DFT results

compound  space group  method  result
Rh-Ir-Al compound Rh6IrAl  P4/mmm  r2SCAN  energy above hull 30 meV/atom; cohesive energy 5.69 eV/atom; states at Fermi level 0.76 per eV per atom; unenhanced Sommerfeld coefficient 14.32 mJ/(mol K²); density 12.62 g/cm³; formation energy with spin-orbit coupling -0.276 eV/atom
Ba-Ni-In compound Ba2Ni2In3  C2/m  r2SCAN  energy above hull 147 meV/atom; cohesive energy 3.24 eV/atom; states at Fermi level 0.60 per eV per atom; unenhanced Sommerfeld coefficient 9.87 mJ/(mol K²); density 6.78 g/cm³
Sr2Ir2O7  Imma  r2SCAN  energy above hull 0.0 meV/atom; cohesive energy 5.20 eV/atom; states at Fermi level 0.40 per eV per atom; unenhanced Sommerfeld coefficient 10.3 mJ/(mol K²); density 7.80 g/cm³; formation energy with spin-orbit coupling -1.797 eV/atom
barium yttrium gold silicide BaYAuSi3  Fmmm  r2SCAN  energy above hull 91 meV/atom; cohesive energy 4.59 eV/atom; states at Fermi level 0.48 per eV per atom; unenhanced Sommerfeld coefficient 6.78 mJ/(mol K²); density 6.13 g/cm³; formation energy with spin-orbit coupling -0.673 eV/atom
Fe-Co compound Fe5Co2  P-1  r2SCAN  energy above hull 43 meV/atom; cohesive energy 4.79 eV/atom; states at Fermi level 0.36 per eV per atom; unenhanced Sommerfeld coefficient 6.02 mJ/(mol K²); density 8.23 g/cm³
calcium palladium arsenide Ca3Pd2As3  Cmcm  r2SCAN  energy above hull 15 meV/atom; cohesive energy 3.98 eV/atom; states at Fermi level 0.29 per eV per atom; unenhanced Sommerfeld coefficient 5.44 mJ/(mol K²); density 5.31 g/cm³
La2Rh4Ge3Sb  P-4m2  r2SCAN  energy above hull 57 meV/atom; cohesive energy 5.30 eV/atom; states at Fermi level 0.48 per eV per atom; unenhanced Sommerfeld coefficient 11.2 mJ/(mol K²); density 8.83 g/cm³; formation energy with spin-orbit coupling -0.922 eV/atom
Ba-Mg-Au-Ga compound BaMgAu2Ga  I-4m2  r2SCAN  energy above hull 47 meV/atom; cohesive energy 3.33 eV/atom; states at Fermi level 0.47 per eV per atom; unenhanced Sommerfeld coefficient 5.55 mJ/(mol K²); density 8.65 g/cm³; formation energy with spin-orbit coupling -0.655 eV/atom
Mg-Ir-Pt-Sn compound Mg4IrPtSn2  P-6m2  r2SCAN  energy above hull 0.0 meV/atom; cohesive energy 3.81 eV/atom; states at Fermi level 0.16 per eV per atom; unenhanced Sommerfeld coefficient 2.96 mJ/(mol K²); density 7.75 g/cm³; formation energy with spin-orbit coupling -0.532 eV/atom
Mn-Pd-Bi compound MnPd6Bi  P4/mmm  r2SCAN  energy above hull 2 meV/atom; cohesive energy 4.07 eV/atom; states at Fermi level 0.56 per eV per atom; unenhanced Sommerfeld coefficient 10.64 mJ/(mol K²); density 11.68 g/cm³; formation energy with spin-orbit coupling -0.277 eV/atom
Hf-Mn-In compound Hf5Mn4In  P4/mmm  r2SCAN  energy above hull 125 meV/atom; cohesive energy 4.78 eV/atom; states at Fermi level 0.67 per eV per atom; unenhanced Sommerfeld coefficient 15.9 mJ/(mol K²); density 11.45 g/cm³; formation energy with spin-orbit coupling -0.075 eV/atom
Ba8Si  I4/mmm  r2SCAN  energy above hull 112 meV/atom; cohesive energy 2.37 eV/atom; states at Fermi level 1.00 per eV per atom; unenhanced Sommerfeld coefficient 21.33 mJ/(mol K²); density 3.64 g/cm³
LaCu6In6  Immm  r2SCAN  energy above hull 20 meV/atom; cohesive energy 3.40 eV/atom; states at Fermi level 0.24 per eV per atom; unenhanced Sommerfeld coefficient 7.3 mJ/(mol K²); density 8.58 g/cm³
scandium niobium silicide Sc2Nb3Si4  P21/c  r2SCAN  energy above hull 0.0 meV/atom; cohesive energy 5.98 eV/atom; states at Fermi level 0.42 per eV per atom; unenhanced Sommerfeld coefficient 8.91 mJ/(mol K²); density 5.28 g/cm³
hafnium vanadium selenide HfVSe4  C2/m  r²SCAN+rVV10  energy above hull 54 meV/atom; cohesive energy 4.89 eV/atom; states at Fermi level 0.25 per eV per atom; unenhanced Sommerfeld coefficient 3.60 mJ/(mol K²); density 6.59 g/cm³; formation energy with spin-orbit coupling -1.151 eV/atom
Sc2Pt  Pnma  r2SCAN  energy above hull 0.0 meV/atom; cohesive energy 5.63 eV/atom; states at Fermi level 0.96 per eV per atom; unenhanced Sommerfeld coefficient 6.78 mJ/(mol K²); density 7.75 g/cm³; formation energy with spin-orbit coupling -1.046 eV/atom